First-principles data

A15 Nb₃Os (Pm3̄n) / DFT (r2SCAN) / minimum anti-site pair energy 1.54 eV
monoclinic silver orthovanadate (C2/c), elements: metals / DFT (r2SCAN) / minimum anti-site pair energy 3.07 eV
Sc8As3Se4 (C2/m) / DFT (r2SCAN) / minimum anti-site pair energy 3.33 eV
Co7Ni2 (P-31m) / DFT (r2SCAN) / minimum anti-site pair energy -0.04 eV